Calculated properties

compound, method, remark, result
"SrMg(110)/SrF2(111) interface, fit 4", r²SCAN+rVV10, this method failed a lab check: work of separation, work of separation W_sep 0.416 J m-2
R-3 ZnSnF6(01-12) on I-42m Cu2CdSnTe4(101), r²SCAN+rVV10, -, work of separation W_sep 0.42 J m-2; minimum interfacial distance 2.21 Å; interfacial dipole energy 1.44 eV
Ta5N6(0001)/SrS(100) interface, r²SCAN+rVV10, this method failed a lab check: work of separation, work of separation W_sep 1.20 J m-2
AlInN2(110) [wurtzite (10-10)]/Bi2O2Se(112) interface, r²SCAN+rVV10, -, work of separation W_sep 1.81 J m-2; minimum interfacial distance 1.85 Å; interfacial dipole energy 0.371 eV
I41/amd YSi2(001) on Fm-3m PbS(100), r²SCAN+rVV10, this method failed a lab check: work of separation, work of separation W_sep 0.56 J m-2
CaAl4O7(100)/KCuO2(010) interface, r²SCAN+rVV10, -, work of separation W_sep 0.877 J m-2; minimum interfacial distance 2.39 Å; interfacial dipole energy 1.86 eV
LiGa(100)/CuRhO2(01-12) interface, r²SCAN+rVV10, this method failed a lab check: work of separation, work of separation W_sep 2.03 J m-2
P4/mmm K2PtCl4(111) on I41/amd ThSiO4(110), r²SCAN+rVV10, -, work of separation W_sep 0.389 J m-2; minimum interfacial distance 2.59 Å; interfacial dipole energy -0.333 eV
La2O2Se(01-11)/SrTiO3(100) interface, r²SCAN+rVV10, -, work of separation W_sep 1.37 J m-2; minimum interfacial distance 1.97 Å; interfacial dipole energy -0.58 eV
R-3m Sr3V2O8(01-12) on R-3m KLaO2(10-14), r²SCAN+rVV10, -, work of separation W_sep 0.73 J m-2; minimum interfacial distance 2.39 Å; interfacial dipole energy 0.37 eV
Pt(100)/NbFeSb(100) interface, r²SCAN+rVV10, this method failed a lab check: work of separation, work of separation W_sep 4.28 J m-2
I41/a NbO2(100) on P42/mnm TiO2(100), r²SCAN+rVV10, -, work of separation W_sep 1.08 J m-2; minimum interfacial distance 1.98 Å; interfacial dipole energy -1.44 eV
I4/mmm WSi2(101) on P63/mmc Co(0001), r²SCAN+rVV10, -, work of separation W_sep 4.14 J m-2; minimum interfacial distance 2.17 Å; ΔΦ (WSi2 relative to Co) 0.11 eV
BaS(100)/Te(10-10) interface, r²SCAN+rVV10, -, work of separation W_sep 0.412 J m-2; minimum interfacial distance 2.91 Å; interfacial dipole energy -1.07 eV
Au(110)/MgMoO4(110) interface, r²SCAN+rVV10, this method failed a lab check: work of separation, work of separation W_sep 0.524 J m-2
InGaAs2(112) [zincblende (110)]/RbBr(110) interface, r²SCAN+rVV10, -, work of separation W_sep 0.255 J m-2; minimum interfacial distance 2.69 Å; interfacial dipole energy 1.18 eV
SiS2(010)/AlInP2(001) [zincblende (100)] interface, r²SCAN+rVV10, -, work of separation W_sep 0.322 J m-2; minimum interfacial distance 3.13 Å; interfacial dipole energy -0.693 eV
InGaP2(112) [zincblende (110)]/Si3Ge(112) [diamond structure (110)] interface, r²SCAN+rVV10, -, ideal work of separation 2.56 J m-2; minimum distance across the interface 2.26 Å; dipole at the interface -0.22 eV
C-terminated tungsten carbide-structured WC(0001) covered by CuZn(110), r²SCAN+rVV10, -, work of separation W_sep 4.09 J m-2; W_adh (upper limit 2 × metal surface energy) 3.23 J m-2; Young's contact angle 0 deg; separation between the metal and substrate slabs 1.51 Å
AuBr bilayer, r²SCAN+rVV10, -, ideal work of separation 0.254 J m-2; shear stiffness per unit area 17.7 GPa/nm; gap between the layers' outermost nuclei 2.350 Å
cubic La2O3(110)/CsCl(110) interface, r²SCAN+rVV10, -, work of separation W_sep 0.754 J m-2; minimum interfacial distance 2.91 Å; interfacial dipole energy -0.283 eV
hexagonal MoS2(0001)/AlInAs2(112) [zincblende (110)] interface, r²SCAN+rVV10, -, work of separation W_sep 0.248 J m-2; minimum interfacial distance 3.18 Å; interfacial dipole energy 0.116 eV
HfO2(010) (Pbca)/Ge2Sb2Te5(0001) interface, r²SCAN+rVV10, -, work of separation W_sep 0.409 J m-2; minimum interfacial distance 2.91 Å; interfacial dipole energy 0.620 eV
Cmce Bi2TeO6(010) on Fm-3m MgSe(100), r²SCAN+rVV10, -, work of separation W_sep 1.37 J m-2; minimum interfacial distance 2.00 Å; interfacial dipole energy 1.33 eV